First-principles data

When rhombohedral Br1 Cl4 Pu1 Tl2 in #166 is calculated with r²SCAN+rVV10, the distance to the next valence band of its spin is 0.00 eV.
We ran r2SCAN meta-GGA on orthorhombic CmSb₃O₉ in #63 and found that its distance to the next valence band of its spin is 0.02 eV.
When PbVO(PO4) in P-1 is calculated with r²SCAN+U, the distance to the next valence band of its spin is 0.18 eV.
When orthorhombic Ca3 Cr1 N3 in #63 is calculated with r2SCAN meta-GGA, the distance to the next valence band of its spin is 0.64 eV.